Calculated properties

[r2SCAN meta-GGA] orthorhombic SrYSc₄Ga₂Si₂S₂ (Cmcm, orthorhombic): cell volume = 1021 Å³, number of formula units Z = 4
[PET-OMAD-S (machine-learned potential)] orthorhombic AgAuSn₈ (C222, orthorhombic): conventional cell volume = 496.3 Å³, number of atoms in the cell = 20
[r2SCAN meta-GGA] GdCuCr4S8 (F-43m): volume of the unit cell (56 atoms) = 1077 Å³, volume per atom = 19.24 Å³
[r2SCAN+U] rhombohedral Sr₂MnMoO₆ (R-3, rhombohedral): unit cell volume (hexagonal axes) = 385.5 Å³, number of formula units Z = 3, volume per atom = 12.85 Å³
[HSE06 hybrid DFT] chalcopyrite AgInS2 (I-42d): unit cell volume (Z = 4) = 396.8 Å³
[PET-OMat-S+D3(BJ) (machine-learned potential)] tetragonal BeZnTe₂ (P-4m2, tetragonal): unit cell volume = 99.50 Å³, number of formula units Z = 1
[r2SCAN+rVV10] orthorhombic RbKPdTe₂ (Imm2, orthorhombic): volume of the conventional unit cell (10 atoms) = 333.3 Å³
[DFT (PBEsol)] rhombohedral Y₆OsO₁₂ (R-3, rhombohedral): unit cell volume (hexagonal axes) = 755.2 Å³, number of atoms in the cell = 57
[AM05] orthorhombic barium bromide iodide (Pnma, orthorhombic): cell volume = 442.6 Å³, number of atoms in the cell = 12
[r2SCAN+SOC] MgZnGe (P63/mmc): unit-cell volume (6 atoms) = 111.7 Å³
[DFT (PBE)] orthorhombic Cs₂Y₂Cd₂TeSe₅ (Amm2, orthorhombic): cell volume V = 826.0 Å³, number of formula units Z = 2
[r2SCAN+rVV10] tetragonal CsAuTe₂ (P4/mbm, tetragonal): conventional cell volume = 301.2 Å³, number of formula units Z = 2, volume per atom = 37.65 Å³
[r2SCAN meta-GGA] Ba3Pd4Ge2 (C2/m): unit cell volume = 451.3 Å³, number of formula units Z = 2
[r2SCAN meta-GGA] orthorhombic BiFeCl₄ (Pban, orthorhombic): volume of the conventional unit cell = 759.1 Å³, number of formula units Z = 4
[HSE06 hybrid DFT] trigonal ordered ZnSe₀.₁₂₅Te₀.₈₇₅ (P3m1, trigonal): unit cell volume = 452.6 Å³, number of atoms in the cell = 16
[r2SCAN meta-GGA] tetragonal TaFeC (P4/nmm, tetragonal): unit cell volume = 69.72 Å³, number of atoms in the cell = 6
[DFT (PBEsol)] monoclinic Sc₂Pd₂Zn (C2/m, monoclinic): unit-cell volume = 175.8 Å³, number of atoms in the cell = 10
[PET-OMat-S+D3(BJ) (machine-learned potential)] rhombohedral rubidium calcium trichloride (R3c, rhombohedral): cell volume (hexagonal axes, 30 atoms) = 900.3 Å³, volume per atom = 30.01 Å³
[r2SCAN meta-GGA] tetragonal TiNbAl₆ (P4/mmm, tetragonal): cell volume V (8 atoms) = 125.7 Å³, volume per atom = 15.71 Å³
[DFT (PBE)] rhombohedral zinc silicofluoride (R-3, rhombohedral): conventional cell volume (hexagonal axes, Z = 3) = 289.0 Å³
[HSE06 hybrid DFT] monoclinic PbCu₂O₂ (C2/c, monoclinic): unit-cell volume = 310.6 Å³, number of atoms in the cell = 20
[AM05] cubic GaAlO₃ (Pm-3m, cubic): unit cell volume (Z = 1) = 48.07 Å³
[rev-vdW-DF2] tetragonal RbCsAg₄P₂ (I-4m2, tetragonal): cell volume V = 525.1 Å³, number of formula units Z = 2, volume per atom = 32.82 Å³
[r2SCAN meta-GGA] orthorhombic Zn₂CdSe₃ (I2₁2₁2₁, orthorhombic): unit cell volume (24 atoms) = 532.2 Å³